| compound | space group | system | theory | remark | result |
|---|---|---|---|---|---|
| CoB$_{2}$O$_{4}$ | Cc | - | r²SCAN+U | - | maximum on-site magnetic moment 2.54 μ_B; μ$_{0M}$ 0.00 T; energy advantage of parallel spin alignment over the best alternative arrangement -6 meV per magnetic atom |
| TlMnPuCl$_{6}$ | P$\bar{3}$1c | - | r²SCAN+U+rVV10 | - | calculated band gap E$_{g}$ 1.08 eV |
| CdCrF$_{6}$ | R$\bar{3}$ | - | r²SCAN+U | - | average spin moment m$_{s}$ per Cr site including the moments it induces 2 μ_B |
| Ge | - | substitutional Mo, in the growth regime where the defect forms most readily | r²SCAN with HSE06 band edges | further charges may be stable | formation energy ΔE$_{f}$ with the Fermi level at the center of the bandgap 3.00 eV |